Simulation summary

We ran PET-OMat-S (machine-learned potential) on Ag2NiGeTe4 in I-42m and found that its lowest optical phonon frequency at Γ (imaginary shown as negative) is -63.28 cm⁻¹.